Computed values

CoReS4 [Cmmm] / PET-OMat-S (machine-learned potential) / conventional cell volume 203.8 Å³ / number of formula units Z 2 / volume per atom 16.98 Å³
HfNbTi2C4 [P2/m] / optB86b-vdW / conventional cell volume 87.86 Å³ / number of formula units Z 1